First-principles data

Calculations on MnNd2Ge2P (space group Pnnm, #58) with PBE yield a conventional cell volume of 508.1 Å³ and a number of formula units Z of 4.
Calculations on TaF3Cl (space group Pm-3m, #221) with PET-OMat-S (machine-learned potential) yield a conventional cell volume of 68.40 Å³, a number of atoms in the cell of 5 and a volume per atom of 13.68 Å³.
With TM, we obtain for CaO6I2 (space group C2/c, #15) a conventional cell volume (Z = 4) of 538.4 Å³.
With r²SCAN, we obtain for Na9NTe3 (space group Pm-3m) a conventional cell volume (13 atoms) of 330.9 Å³ and a volume per atom of 25.45 Å³.
With r²SCAN, we obtain for ZnPtMn2 (space group I4/mmm, #139) a conventional cell volume (Z = 2) of 117.5 Å³.
Calculations on Hg2SSe (space group P6_3mc, #186) with r²SCAN yield a conventional cell volume of 222.2 Å³, a number of atoms in the cell of 8 and a volume per atom of 27.77 Å³.
Calculations on As2SSe2 (space group C2/m, #12) with r²SCAN+D3(BJ) yield a conventional cell volume of 472.3 Å³ and a number of formula units Z of 4.
Calculations on RhSbS (space group P2_13, #198) with r²SCAN+rVV10 yield a conventional cell volume (Z = 4) of 221.2 Å³ and a volume per atom of 18.43 Å³.